hexagonal Sc₃IrAl₃Si₂ (P6̄2m, #189); DFT-r2SCAN; R(450 nm): 50 %; R(550 nm): 50 %; R(633 nm): 49 %; R(650 nm): 49 %
orthorhombic ScNiRu (Imma, #74); DFT-r2SCAN; R(450 nm): 63 %; R(550 nm): 64 %; R(633 nm): 65 %; R(650 nm): 65 %
orthorhombic CuCoZrS₄ (Imma, #74); r²SCAN shifted to the HSE06 gap; refractive index n along [100] at λ = 589 nm: 3.71; nb(589 nm): 3.58; c-axis refractive index at 589 nm: 3.98
orthorhombic Ta₂VPt₃ (Pmma, #51); DFT-r2SCAN; elastic stiffness constant C44: 93.4 GPa; elastic stiffness constant C55: 122 GPa; elastic stiffness constant C66: 91.4 GPa
trigonal In₃Al₃P₄As₂ (P3m1, #156); DFT-PBEsol; reciprocal of the direction-averaged inverse hole effective mass: 0.237 mₑ
monoclinic Sr₂ScPuO₆ (P2₁/c, #14); DFT-r2SCAN; V/N: 14.2 Å^3/atom
monoclinic CeHfO₄ (P2/c, #13); DFT-HSE06; net magnetization: 0.00 Bohr magnetons per atom
In6As5N (P31m), -1% biaxial strain in the (10-10) plane; GFN1-xTB (tight binding); lowest Γ-point phonon frequency excluding acoustic modes (imaginary reported as negative): 12.12 cm-1